Calculated properties

Formula & Space group & Method & Result \\
\hline
Ba3Sr & Pmm2, #25 & PET-OMAD-S (machine-learned potential) & unit cell volume 227.8 Å³; number of formula units Z 1 \\
Ca2TaN3 & Cmc21, #36 & r2SCAN & unit cell volume 342.0 Å³; number of atoms in the cell 24; volume per atom 14.25 Å³ \\
TmPt7 & Fm-3m, #225 & r2SCAN & unit cell volume (32 atoms) 512.3 Å³ \\
tin dioxide & P42/nmc, #137 & PBEsol & unit cell volume 68.39 Å³; number of formula units Z 2 \\
Cu2CdGeTeSe3 & Cm, #8 & HSE06 & unit cell volume 395.2 Å³; number of atoms in the cell 16 \\
thallium(I) selenide & P-3m1, #164 & PBEsol & unit cell volume (Z = 1) 92.53 Å³ \\
MgNi2V2O8 & P21/c & PBE+U & unit cell volume 355.7 Å³; number of formula units Z 2 \\
Sc4Ir2Rh & R-3m & PET-OMat-S (machine-learned potential) & unit cell volume (hexagonal axes) 396.7 Å³; number of atoms in the cell 21 \\
Ga6PAs5 & P3m1 & LDA & unit cell volume 259.5 Å³; number of atoms in the cell 12 \\
Fe2P-type barium chloride & - & LAK & unit cell volume 271.9 Å³; number of atoms in the cell 9 \\
RuNi2Cu & Cmmm, #65 & MACE-MPA-0 (machine-learned potential) & unit cell volume 96.66 Å³; number of formula units Z 2 \\
delafossite copper indium oxide & - & MACE-MPA-0 (machine-learned potential) & unit cell volume (hexagonal axes, 12 atoms) 172.8 Å³ \\
cubic strontium stannate & - & PET-OMat-S+D3(BJ) (machine-learned potential) & unit cell volume (Z = 1) 68.27 Å³; volume per atom 13.65 Å³ \\
Pd2Ga3 & P-3m1, #164 & PBEsol & unit cell volume 80.37 Å³; number of formula units Z 1; volume per atom 16.07 Å³ \\
lutetium tantalate & P2/c, #13 & PBE & unit cell volume 149.0 Å³; number of formula units Z 2 \\
Ca2Cu4As3P & P-4m2, #115 & r2SCAN & unit cell volume 171.5 Å³; number of atoms in the cell 10 \\